Computed values

TaTcTi in #99; r2SCAN meta-GGA; ρ: 11.29 g cm⁻³; E_hull (compound itself excluded from the hull): 52 meV/atom; E_coh: 6.67 eV/atom; D(EF): 0.94 per eV per atom
Au4HfLu in #123; r2SCAN meta-GGA; ρ: 16.63 g cm⁻³; E_coh: 4.83 eV/atom; D(EF): 0.224 per eV per atom
KV(SO4)2 in C2/m; r2SCAN meta-GGA; ρ: 2.83 g cm⁻³; E_hull (compound itself excluded from the hull): -47 meV/atom; E_coh: 4.76 eV/atom
Hg2O4W in #13; r2SCAN+rVV10; ρ: 8.24 g cm⁻³; E_hull (compound itself excluded from the hull): 86 meV/atom; E_coh: 4.47 eV/atom
vacancy-ordered double perovskite Br6Cs2Pd; r2SCAN+rVV10; ρ: 4.80 g cm⁻³; E_coh: 2.85 eV/atom
Li7VF9 in Cm; r2SCAN+U; ρ: 2.92 g cm⁻³; E_hull (compound itself excluded from the hull): 44 meV/atom
Mn2O3 in #60; r2SCAN+rVV10; ρ: 5.22 g cm⁻³; E_hull (compound itself excluded from the hull): 74 meV/atom; E_coh: 5.14 eV/atom; vs measured: Mn2O3 (bixbyite, Tl2O3 type, Ia-3): density = 5.032 g/cm³ (298 K, X-ray density); Mn2O3 (phase not stated): cohesive energy = 2267.9 kJ/mol, or 4.701 eV per atom (298 K)
NbRuSi in #189; r2SCAN meta-GGA; ρ: 8.36 g cm⁻³; E_hull (compound itself excluded from the hull): 31 meV/atom; E_coh: 6.50 eV/atom; D(EF): 0.79 per eV per atom
In2LaPd in #63; DFT (PBE); ρ: 8.12 g cm⁻³; E_hull (compound itself excluded from the hull): -7 meV/atom; E_coh: 3.82 eV/atom; D(EF): 0.86 per eV per atom
double perovskite Ba2MnMoO6; r2SCAN+U; ρ: 6.28 g cm⁻³; E_hull (compound itself excluded from the hull): -41 meV/atom
BaCd2P2 in #164; r2SCAN meta-GGA; ρ: 5.47 g cm⁻³; E_hull (compound itself excluded from the hull): -85 meV/atom; E_coh: 2.95 eV/atom
Li2MnO6W in #148; r2SCAN meta-GGA; ρ: 6.11 g cm⁻³; E_coh: 5.38 eV/atom
zinc-blende CdTe, -1.5% biaxial strain in the (001) plane; DFT (PBEsol); ρ: 5.949 g cm⁻³; mean nearest-neighbour (NN) spacing: 2.793 Å; minimum distance from Cd to its nearest neighbors: 2.793 Å; longest Cd bond length in the first coordination shell: 2.793 Å; perpendicular strain ε⊥ along the (001) normal: 1.998 %; vs measured: unstrained CdTe (F-43m): density = 5.8 g/cm³ (approximate, rounded value)
ClPoY in #63; r2SCAN+rVV10; ρ: 5.65 g cm⁻³; E_coh: 4.61 eV/atom
Br3LiSn in #161; r2SCAN meta-GGA; ρ: 4.00 g cm⁻³; E_hull (compound itself excluded from the hull): 16 meV/atom; E_coh: 2.95 eV/atom
Cs5Pt4Tl in #82; DFT (PBE); ρ: 6.66 g cm⁻³; E_hull (compound itself excluded from the hull): 205 meV/atom; E_coh: 2.62 eV/atom
LuUCN in P4/mmm; r2SCAN meta-GGA; ρ: 12.59 g cm⁻³; E_hull (compound itself excluded from the hull): 28 meV/atom; E_coh: 6.68 eV/atom; D(EF): 0.49 per eV per atom
B6Ni3Ti2W4 in #71; r2SCAN meta-GGA; ρ: 11.61 g cm⁻³; E_hull (compound itself excluded from the hull): 23 meV/atom; E_coh: 6.76 eV/atom; D(EF): 0.42 per eV per atom
CdI2-type I2Mn; r2SCAN+U+rVV10; ρ: 5.04 g cm⁻³; E_hull (compound itself excluded from the hull): -377 meV/atom; vs measured: density = 5.01 g/cm³ (CdI2 type, from X-ray lattice parameters, X-ray diffraction)
NbRu2Ti in #225; DFT (PBEsol); ρ: 9.620 g cm⁻³; mean nearest-neighbour (NN) spacing: 2.679 Å; unit cell dimension a: 6.187 Å; average distance from the Ti site to its 8 nearest neighbors: 2.679 Å
CsBaSb in F-43m; r2SCAN meta-GGA; ρ: 4.11 g cm⁻³; E_coh: 2.61 eV/atom
Li2CuSn2 in P-3m1; r2SCAN meta-GGA; ρ: 5.57 g cm⁻³; E_hull (compound itself excluded from the hull): 15 meV/atom; E_coh: 3.02 eV/atom; D(EF): 0.26 per eV per atom
TbErCl6 in P-3; r2SCAN meta-GGA; ρ: 4.63 g cm⁻³; E_hull (compound itself excluded from the hull): 29 meV/atom
H2Rh3Sc in #166; r2SCAN meta-GGA; ρ: 8.81 g cm⁻³; E_coh: 4.65 eV/atom; D(EF): 0.53 per eV per atom
Y3CuC4 in Immm; DFT (PBE); ρ: 5.48 g cm⁻³; E_hull (compound itself excluded from the hull): 110 meV/atom; E_coh: 6.14 eV/atom; D(EF): 0.34 per eV per atom
B2C2La in #127; r2SCAN meta-GGA; ρ: 5.27 g cm⁻³; E_hull (compound itself excluded from the hull): -103 meV/atom; E_coh: 6.83 eV/atom; D(EF): 0.18 per eV per atom
BrOV in #166; r2SCAN+rVV10; ρ: 5.11 g cm⁻³; E_hull (compound itself excluded from the hull): 50 meV/atom; vs measured: BrOV (Pmmn): density = 4.53 g/cm³ (X-ray density)
PdRuSc2Te2 in #115; optB86b-vdW; ρ: 7.31 g cm⁻³; E_hull (compound itself excluded from the hull): 115 meV/atom
Na2Eu2ZnO5 in P3m1; r2SCAN meta-GGA; ρ: 5.88 g cm⁻³; E_hull (compound itself excluded from the hull): 37 meV/atom; E_coh: 4.57 eV/atom
B2CoFe2 in #127; r2SCAN meta-GGA; ρ: 7.37 g cm⁻³; E_coh: 5.52 eV/atom; D(EF): 0.513 per eV per atom
Bi(BF4)F2 in P1; r2SCAN+rVV10; ρ: 5.45 g cm⁻³; E_hull (compound itself excluded from the hull): 17 meV/atom; E_coh: 4.62 eV/atom
Hf2Re3W3Y in #164; r2SCAN meta-GGA; ρ: 15.82 g cm⁻³; E_hull (compound itself excluded from the hull): 29 meV/atom; E_coh: 7.27 eV/atom; D(EF): 0.45 per eV per atom